Calculated properties

Compound, Symmetry, Functional, Calculated band gap Eg [eV]
HfS3Sn, #62, r2SCAN+rVV10, 1.40